Computed values

compound, symmetry, system, functional, remark, result, experimental value
SrBi3, Immm, -, r2SCAN+rVV10, -, interband ε2 (0.5 eV) 41; interband ε2 (0.75 eV) 40; interband ε2 (1 eV) 38; interband ε2 (1.25 eV) 36; interband ε2 (1.5 eV) 32; interband ε2 (2 eV) 23, -
"cubic SrO (100)/tetragonal ZrO2 (001), coincidence cell 2", -, -, r2SCAN+rVV10, -, work of separation 0.850 J/m²; shortest distance across 1.97 Å; interface dipole -1.80 eV, -
BiNa4KO5, No. 12, -, DFT-r2SCAN, -, distance to the next valence band 0.08 eV, -
Ta2SrO6, No. 60, -, DFT-HSE06, -, calculated band gap 6.06 eV, Ta2SrO6 (phase not stated): band gap = 4.4 eV (powder)
C8H8CdN6S2, P21/c, "neutral N vacancy, site 4e at 0.12 0.17 0.44, N-rich", r2SCAN+rVV10, -, unrelaxed formation energy 4.02 eV; change of net moment 1 μB, -
Ruddlesden-Popper ZrBa2O4, No. 139, "Al atom occupying a Zr lattice site, optimal growth conditions for forming the defect", r2SCAN with HSE06 band edges, further charges may be stable, formation energy with Fermi level at valence band top (charge 0) 1.38 eV; formation energy with Fermi level at valence band top (charge -1) 2.48 eV, -
La2BC, No. 12, -, r2SCAN+rVV10, -, mean Bader basin volume (La) 32.4 Å³; mean Bader basin volume (B) 12.8 Å³; mean Bader basin volume (C) 17.4 Å³, -
CuRu2La4, No. 8, -, DFT-r2SCAN, -, "electrons per atom (filled shells, Cu 3d) 9.7; band centre from the Fermi level (filled shells, Cu 3d) -3.18 eV", -
RuTiZr, No. 63, -, DFT-r2SCAN, -, absorption of a small sphere in water (400 to 700 nm) 11 μm²/μm³; absorption of a small sphere in water (700 to 1350 nm) 3.6 μm²/μm³, -
CaTa2O21P6, No. 12, "Ca-on-Ta antisite defect, at (x, y, z) = (0, 0.24, 0), Wyckoff 4g", r2SCAN with HSE06 band edges, further charges may be stable, emission width at 300 K (hole capture at charge -3) 0.52 eV, -
AlLiO2, No. 122, ordered I-4 structure, MS2, -, energy relative to the I-42d order 0.000 meV/atom, -
GeSeS, No. 24, temperature: 300, Boltzmann equation in r2SCAN, -, "mean lattice thermal conductivity in r2SCAN at 300 K 4.6 W/(m K); lattice thermal conductivity in its worst direction at 300 K by the Boltzmann equation in r2SCAN 3.99 W/(m K); ratio of the best direction's lattice thermal conductivity to the worst's at 300 K by the Boltzmann equation in r2SCAN 1.44; mean width of the phonons, as a share of their frequency, at 300 K by the Boltzmann equation in r2SCAN 0.84 %; share of the lattice thermal conductivity that is tunnelling between modes at 300 K by the Boltzmann equation in r2SCAN 1.13 %", -
Pr4NS3Cl3, No. 186, -, DFT-r2SCAN, signs depend on the cell's orientation, electrons' part of the Pockels coefficient (r33) -1.85 pm/V; electrons' part of the Pockels coefficient (r13) 0.40 pm/V; electrons' part of the Pockels coefficient (r51) 0.37 pm/V, -
SnMgO3, No. 161, -, "a learned potential, quasi-harmonic to first order, on a structure that the potential relaxed and DFT didn't", -, thermal expansion along c at 300 K by a learned potential 6.1 10⁻⁶/K, -
WSrON2, No. 1, free carriers (electrons), r2SCAN + SOC, "The undoped crystal's own electrons and holes change the coefficient by 10 μV/K or more up to 10¹⁹ per cm³ at 900 K, and the second set's often at heavier doping and lower temperature too. Those values hang on the gap, and on giving electrons and holes the same relaxation time. r2SCAN usually makes a gap too narrow. HSE06 gives these bands a gap of 1.41 eV", highest power factor over relaxation time (300 K) 11 ×10¹⁰ W/(m K² s); highest power factor over relaxation time (600 K) 24 ×10¹⁰ W/(m K² s); highest power factor over relaxation time (900 K) 33 ×10¹⁰ W/(m K² s), -
MoW2N5, No. 8, -, DFT-r2SCAN, -, energy of formation -0.50 eV/atom, -